First-principles data

crystal; symmetry; method; result
FeTaO4; I41md; r2SCANh; volume of the conventional unit cell (24 atoms) 264.5 Å³
Cu2FeBr4; I-42m, no. 121; r2SCAN+rVV10; unit cell volume (Z = 2) 345.7 Å³
WP4; C2/c, no. 15; PET-MAD-S 1.6 (machine-learned potential); cell volume (Z = 4) 326.0 Å³
Mg2CuIn; Cmmm, no. 65; vdW-DF3-opt1; "conventional cell volume 149.2 Å³; number of atoms in the cell 8"
MgMnF4; I4_1md, no. 109; r²SCAN; "unit cell volume 286.3 Å³; number of atoms in the cell 24"
K6Zn3O; C2/m, no. 12; HSE03; unit cell volume (20 atoms) 755.1 Å³
Zn2Ga2O5; P6_3/mmc, no. 194; r²SCAN; unit cell volume (18 atoms) 195.8 Å³
LiFe3C; Pm-3m, no. 221; GGA-PBEsol; "unit cell volume 52.04 Å³; number of formula units Z 1"
Co3Ga2Al; P4/mmm, no. 123; optB88-vdW; "unit cell volume 71.81 Å³; number of formula units Z 1; volume per atom 11.97 Å³"
Au2Ni3Sn2; R-3m; vdW-DF3-opt2; "conventional cell volume (hexagonal axes) 331.7 Å³; number of atoms in the cell 21"
PdNiCu4; P4/mmm, no. 123; GGA-PBEsol; "volume of the unit cell 70.33 Å³; number of atoms in the cell 6"
Ga5AlN4As2; P3m1, no. 156; HSE06; "volume of the conventional unit cell 180.4 Å³; number of formula units Z 1; volume per atom 15.03 Å³"
Ag2BaGeCl6; R3, no. 146; r²SCAN; "conventional cell volume (hexagonal axes) 834.5 Å³; number of atoms in the cell 30"
Zn2SSe; P3m1, no. 156; GGA-PBEsol; "cell volume V 83.31 Å³; number of formula units Z 1; volume per atom 20.83 Å³"
CaIn2N2; P6_3/mmc, no. 194; r²SCAN; "unit cell volume (10 atoms) 162.8 Å³; volume per atom 16.28 Å³"
Fe4Co4CN; P4/mmm, no. 123; GGA-PBEsol; "unit cell volume 99.53 Å³; number of formula units Z 1; volume per atom 9.953 Å³"
MnNbPt2; P4/mmm; r2SCAN+rVV10; unit cell volume (4 atoms) 60.21 Å³
silver oxide (Ag2O); Fd-3m, no. 227; GGA-PBE; cell volume (Z = 16) 714.2 Å³
CaFe2ZrO6; R3, no. 146; GGA-PBE; "unit cell volume (hexagonal axes) 339.9 Å³; number of atoms in the cell 30; volume per atom 11.33 Å³"
Ba2NiPdO5; P2_1/c, no. 14; r2SCAN+U; "unit cell volume 576.0 Å³; number of formula units Z 4; volume per atom 16.00 Å³"
(SCl2)(SCl3)2(SO4); C2, no. 5; PBE+D3; "unit cell volume (32 atoms) 773.1 Å³; volume per atom 24.16 Å³"
Ag2PbRhCl8; P-1, no. 2; r2SCAN+rVV10; "unit cell volume 288.5 Å³; number of formula units Z 1; volume per atom 24.04 Å³"
Rb6Na4Tl12Pb; Im-3; r2SCAN+rVV10; "unit-cell volume 1568 Å³; number of atoms in the cell 46"
TiPt7; I4/mmm; MACE-MPA-0 (machine-learned potential); "cell volume 247.2 Å³; number of atoms in the cell 16"